{"formula": "Mg2HfAu2Ga2", "sg": "R-3m", "xc": "DFT-r2SCAN", "mass density [g/cm^3]": 9.749, "mean nearest-neighbor separation [Å]": 2.681, "a [Å]": 4.365, "c lattice constant [Å]": 23.55, "average Hf-site bond length (14 nearest neighbors) [Å]": 3.026}
{"formula": "stannite copper cadmium germanium sulfide", "xc": "DFT-r2SCAN", "mass density [g/cm^3]": 4.62, "energy relative to the most stable decomposition products [meV/atom]": -5, "cohesive energy Ec [eV atom⁻¹]": 3.59, "experimental value": "Cu2CdGeS4 (orthorhombic, Pmn21): density = 4.6 g/cm³ (calculated from X-ray cell)"}
{"formula": "TaWO4", "sg": "Cmmm", "xc": "r2SCAN+U", "mass density [g/cm^3]": 9.88}
{"formula": "VMn8", "sg": "I4/mmm", "xc": "DFT-PBEsol", "mass density [g/cm^3]": 8.440, "mean nearest-neighbor separation [Å]": 2.397, "a [Å]": 8.327, "c lattice constant [Å]": 2.783, "average Mn-site bond length (8 nearest neighbors) [Å]": 2.406}